Crystal & Symmetry & Theory & Remark & Polycrystalline shear wave velocity [km s⁻¹] & Θ$_{D}$ (elastic) [K] & expt. \\
\hline
Ba$_{2}$SSe & P4/mmm, #123 & PET-OMAD-S (machine-learned potential) & - & 2.155 & 221.1 & - \\
Li$_{2}$NbO$_{6}$Ta & R3, #146 & DFT-PBE & - & 3.445 & 513.9 & - \\
Hf$_{2}$N$_{4}$TiV & I4/mmm, #139 & DFT-PBEsol & not the ground state & 4.054 & 613.9 & - \\
rock-salt CdS & Fm-3m, #225 & PBE+D3(BJ) & - & 2.529 & 307.6 & CdS (P63mc): Debye temperature 216 K (calorimetric, low-temperature limit, T = 0; Mn impurity present); CdS (hexagonal, class 6mm, P63mc): transverse speed of sound 1800 m/s (piezoelectrically stiffened shear mode v4D) \\